DFT results

When BaSrCu4Ga2 (space group R-3m, no. 166) is calculated with r2SCAN+rVV10, the magnetic moment is 0.00 μB per formula unit.

When Ba23Sr8CaO32 (space group P4/mmm) is calculated with r2SCAN0, the net moment per formula unit is 0.00 μB.

When 1T-hafnium ditelluride (space group P-3m1, no. 164) is calculated with r2SCAN+rVV10, the magnetic moment is 0.00 μB/formula unit.

We ran r2SCAN+U on iron trifluoride (space group P4332, no. 212) and found that its net moment per formula unit is 0.00 μB.

When Ce2Rh2Tl (space group P4/mbm) is calculated with r²SCAN, the magnetic moment is 0.00 μB/formula unit.

When Sr5Pu3O12 (space group P-62m, no. 189) is calculated with r²SCAN, the net moment per formula unit is 10.0 μB.

When K2MgSn (space group P63/mmc, no. 194) is calculated with r²SCAN, the total magnetic moment per formula unit is 0.00 μB.

When Na8Se3S (space group I4/mmm) is calculated with r²SCAN, the magnetic moment per formula unit is 0.00 μB.

We ran r²SCAN on SrCo2As2 (space group I4/mmm, no. 139) (remark: other calculations of this phase find no net moment) and found that its total magnetic moment is 1.45 μB per formula unit.

We ran LDA+U on NiClI (space group R3m, no. 160) (remark: other calculations of this phase find no net moment) and found that its magnetic moment is 2.00 μB/formula unit.

We ran LDA on cobalt aluminide (space group R-3m, no. 166) and found that its total spin moment is 0.00 μB per formula unit.

When Ga2NbO5 (space group Pna21, no. 33) is calculated with r²SCAN, the net magnetic moment is 0.00 μB/formula unit.

When BaSrCo4O8 (space group P-3, no. 147) is calculated with OFR2, the net magnetic moment is 0.01 μB/formula unit.

When K2LiCoH6 (space group R-3m, no. 166) is calculated with r2SCAN+rVV10, the magnetic moment is 0.00 μB/formula unit.

We ran r²SCAN on Ti5Si (space group R32, no. 155) and found that its total spin moment is 0.00 μB per formula unit.

When FeAs3O7 (space group C2221, no. 20) is calculated with HSE (remark: not the ground state), the net magnetic moment is 1.00 μB/formula unit.